First-principles data

We ran r2SCAN on Ti2TlCsO5 (Cm) and found that its cell volume (Z = 2) is 313.2 Å³.

We ran r2SCAN on L21 AlTiFe2 and found that its cell volume V (Z = 4) is 197.9 Å³.

We ran PBE on In8PAs7 (R3) and found that its unit cell volume (hexagonal axes) is 1279 Å³ and its number of atoms in the cell is 48.

We ran HSE06 on Na2RbCsS2 (P4mm) and found that its volume of the unit cell is 175.7 Å³ and its number of formula units Z is 1.

When TlK2AsI6 (R3) is calculated with LDA, the volume of the unit cell (hexagonal axes) is 1198 Å³ and the number of atoms in the cell is 30.

We ran r2SCAN on Ir2NiBa3O9 (P63/mmc) and found that its conventional cell volume (30 atoms) is 406.8 Å³.

When GdSI (Pmmn) is calculated with r2SCAN+D3, the unit cell volume (Z = 2) is 210.4 Å³.

We ran r2SCAN on Ga5RhLi (P4/mmm) and found that its cell volume V (7 atoms) is 112.8 Å³.

We ran r2SCAN on Ta2RuCu (I4/mmm) and found that its unit cell volume (8 atoms) is 121.6 Å³.

When InSc7N8 (I4/mmm) is calculated with HSE06, the cell volume V is 366.8 Å³, the number of formula units Z is 2 and the volume per atom is 11.46 Å³.

When stishovite (silica) (P42/mnm) is calculated with PBE, the unit cell volume is 48.27 Å³, the number of atoms in the cell is 6 and the volume per atom is 8.046 Å³.

When SnLiKAs2 (C2/m) is calculated with r2SCAN+rVV10, the unit-cell volume (20 atoms) is 552.0 Å³.

When Mo2OF8 (C2/m) is calculated with rVV10, the conventional cell volume (22 atoms) is 336.8 Å³.

When SbPCl4F6 (P4/n) is calculated with r2SCAN+D4, the unit cell volume is 466.3 Å³ and the number of formula units Z is 2.

We ran r2SCAN on BeSr2O3 (Cmce) and found that its unit-cell volume is 635.5 Å³ and its number of formula units Z is 8.

We ran PET-OMAD-S (machine-learned potential) on AgCaSb (P63mc) and found that its volume of the unit cell is 143.8 Å³ and its number of formula units Z is 2.

We ran r2SCAN+rVV10 on Th2Rb7P6Se21 (P-1) and found that its cell volume V is 2199 Å³ and its number of formula units Z is 2.

We ran HSE06+D3 on CdI2-type silicon disulfide and found that its unit cell volume is 54.85 Å³ and its number of formula units Z is 1.

When wurtzite-derived Zn2SbN3 (Cmc21) is calculated with r2SCAN+rVV10, the cell volume (24 atoms) is 307.0 Å³ and the volume per atom is 12.79 Å³.

We ran PET-OMat-S (machine-learned potential) on Nb4CN3 (Pmm2) and found that its conventional cell volume (Z = 1) is 90.11 Å³ and its volume per atom is 11.26 Å³.

When BAsO4 (boron arsenate) (I-42m) is calculated with r2SCAN+rVV10, the conventional cell volume (Z = 2) is 118.3 Å³.

We ran r2SCAN+D4 on C3H3S2I (P-1) and found that its cell volume V (Z = 2) is 310.1 Å³.

We ran PBE on InAgCs2I6 (Fm-3m) and found that its conventional cell volume is 1738 Å³ and its number of atoms in the cell is 40.

When Ir2Ba5O10 (C2221) is calculated with r2SCAN, the volume of the unit cell is 1109 Å³, the number of formula units Z is 4 and the volume per atom is 16.31 Å³.

We ran r2SCAN+rVV10 on demicheleite-(Br) (bismuth sulfobromide) and found that its volume of the unit cell is 328.2 Å³ and its number of formula units Z is 4.

When CaGa2As2O7 (R32) is calculated with MACE-MPA-0 (machine-learned potential), the conventional cell volume (hexagonal axes, 36 atoms) is 577.7 Å³.

We ran PET-MAD-S 1.6 (machine-learned potential) on SnSr4S5 (I4/m) and found that its cell volume (20 atoms) is 540.9 Å³ and its volume per atom is 27.05 Å³.

When ZnBe2Br6 (Pmm2) is calculated with rev-vdW-DF2, the cell volume is 229.5 Å³, the number of formula units Z is 1 and the volume per atom is 25.50 Å³.

When Mg3Pt2Ga4 (C2/m) is calculated with r2SCAN, the unit cell volume (Z = 2) is 301.1 Å³ and the volume per atom is 16.73 Å³.

When ZnCs2O2 (I4/mmm) is calculated with PET-OMat-S (machine-learned potential), the volume of the conventional unit cell (10 atoms) is 284.6 Å³.

When ZrO2 (C2/m) is calculated with r2SCAN+D3(BJ)-ATM, the volume of the conventional unit cell is 266.6 Å³ and the number of atoms in the cell is 18.

We ran LAK on SrLaRu2Ge2 (P4mm) and found that its volume of the unit cell (6 atoms) is 141.5 Å³.